Calculated properties

crystal; space group; case; method; remark; result
RuCo2Ni; P-6m2; -; PBEsol+DMFT; -; electronic heat capacity coefficient 38.756 mJ/(mol K²)
amorphous (Ta2O5)0.418(HfO2)0.255(ZrO2)0.255(SiO2)0.071; -; -; r2SCAN+rVV10; a learned potential made the glass; "phonon contribution to the entropy at room temperature 2.38 k_B per atom; zero-point energy (ZPE) 72.1 meV/atom"
orthorhombic Fe2 Mg1 Sc6; Immm; -; r2SCAN meta-GGA; -; "E above hull 73 meV/atom; cohesive energy Ec 3.90 eV/atom; total density of states (TDOS) at EF 1.07 per eV per atom; bare Sommerfeld coefficient 22.68 mJ/(mol K²); ρ 3.51 g/cm^3"
orthorhombic Ag6 Al5 Ti1; Cmmm; -; PBEsol+DMFT; -; electronic heat capacity coefficient 15.24 mJ/(mol K²)
K2ThPuSe4; P2/m; -; r2SCAN+rVV10; -; "E above hull 30 meV/atom; cohesive energy Ec 4.68 eV/atom; total density of states (TDOS) at EF 0.31 per eV per atom; bare Sommerfeld coefficient 5.84 mJ/(mol K²); ρ 5.97 g/cm^3; formation enthalpy with spin-orbit coupling -1.814 eV/atom"
rhombohedral Al1 Co2 Cu5; R-3m; [0001] axis strained uniaxially by -0.75%; PBEsol+DMFT; -; electronic heat capacity coefficient 71.464 mJ/(mol K²)
orthorhombic Mn2 Pd5 V1; Pbam; -; r2SCAN meta-GGA; -; "E above hull 30 meV/atom; cohesive energy Ec 4.35 eV/atom; total density of states (TDOS) at EF 0.65 per eV per atom; bare Sommerfeld coefficient 12.24 mJ/(mol K²); ρ 9.75 g/cm^3"
tetragonal Al2 Ga1 Zr1; I4/mmm; -; DFT (PBEsol); -; "wavenumber of the lowest-lying optical phonon at the Brillouin zone centre (negative if imaginary) 78.15 cm-1; direction-averaged CLTE at room temperature 10.29 10⁻⁶/K; α⊥c(300 K) 10.14 10⁻⁶/K; c-axis coefficient of thermal expansion (CTE) at room temperature 10.58 10⁻⁶/K; Grüneisen constant γ at room temperature 1.523; Cp at room temperature 93.76 J/(mol K)"
orthorhombic Ba2 Cu3 O5; Cmmm; -; PBEsol+DMFT; -; electronic heat capacity coefficient 11.42 mJ/(mol K²)
V2SiO4; Fd-3m; -; r2SCAN+U; -; "Cv(50 K) 6.3 J/(mol K); Cv(100 K) 33.6 J/(mol K); Cv(200 K) 87.5 J/(mol K); Cv(298 K) 119.0 J/(mol K); Cv(600 K) 156.1 J/(mol K); Cv(1000 K) 167.3 J/(mol K)"
monoclinic At1 Se4 V1; C2/c; -; r2SCAN+rVV10; -; "E above hull 16 meV/atom; total density of states (TDOS) at EF 0.18 per eV per atom; bare Sommerfeld coefficient 2.58 mJ/(mol K²); ρ 5.66 g/cm^3; formation enthalpy with spin-orbit coupling -0.415 eV/atom"
orthorhombic Ge1 O1; Pca21; -; r2SCAN+rVV10; -; "Cv(50 K) 8.8 J/(mol K); Cv(100 K) 19.8 J/(mol K); Cv(200 K) 33.8 J/(mol K); Cv(298 K) 40.8 J/(mol K); Cv(600 K) 47.2 J/(mol K); Cv(1000 K) 48.8 J/(mol K)"